Calculated properties

With the study of a defect in HSE06 (with r²SCAN+rVV10's lattice and size correction), we obtain for F on O's site in C6H5O4N3 (P21/c) a dopant donor level below the conduction-band bottom, by HSE06 of 2.09 eV, a defect's acceptor level by HSE06, above the valence-band top of 2.65 eV and a defect's deepest level by HSE06, from the nearer band edge of 0.73 eV.